Crystal  Symmetry  System  Method  Isomeric shift of Sb referred to InSb [mm/s]  Antimony nuclear quadrupole coupling e²Qq [mm/s]  V_zz(Sb) [×10²¹ V/m²]  Sb-site field-gradient asymmetry parameter
Sc4SiCSb  Cmcm, #63  Sb-121 Mossbauer data  DFT-r2SCAN  1.78  3.19  -7.28  0.17
Ni7SnSb2 (nickel tin antimonide)  I4/mmm, #139  Sb-121 Mossbauer data  DFT-r2SCAN  2.24  3.63  -8.29  0.00
NaMnSb (sodium manganese antimonide)  P4/nmm, #129  Sb-121 Mossbauer data  DFT-r2SCAN  1.29  0.97  -2.21  0.00
Mn2VSbO6  P21/c, #14  Sb-121 Mossbauer data  DFT-r2SCAN  7.73  0.74  -1.69  0.87
K2TlSbCl6  R3, #146  Sb-121 Mossbauer data  r2SCAN+rVV10  -10.31  0.79  -1.79  0.00
La2Pt6SiSb  Pmmn  121Sb Mössbauer spectrum  DFT-r2SCAN  1.99  5.62  -12.8  0.75
Na3BaYb2BiSb2  Amm2  121Sb Mössbauer spectrum  r2SCAN+rVV10  1.41  1.30  -2.95  0.21
Rb3K2AuSb2 (rubidium potassium gold antimonide)  R-3m, #166  Sb-121 Mossbauer data  r2SCAN+rVV10  1.10  -5.57  12.7  0.00